Simulation summary

Al2MgS6Te (C2/c), 600 K | r²SCAN | cubic forces at classical thermal displacements percent of harmonic: 25 | four phonon percent of heat carrying phonons scattering: 17 | tunnelling percent of conductivity: 22
Sc8GeTe4Se3 (R-3m) | r²SCAN | mean interband ε2 from 800 to 2500 nm: 12
Ba2Cu6Mg4Si3 (R-3m) | r²SCAN (remark: the magnetic order is undecided) | largest atomic moment: 0.04 μB | magnetisation: 0.02 T | size of the spin polarisation at Fermi level: 22 %
O6RuScSr (P312), ruthenium-99 Mössbauer spectra | r²SCAN | isomer shift against Ru metal (Ru): 0.55 mm/s | quadrupole coupling (Ru): -0.03 mm/s | field gradient Vzz (Ru): -0.44 ×10²¹ V/m² | field gradient's asymmetry (Ru): 0.00